Simulation summary

PBEsol run on Si: the Si(001) surface with 1 As, 2 B and 2 H added, structure 00c74e finished: energy from the start = -1.12 eV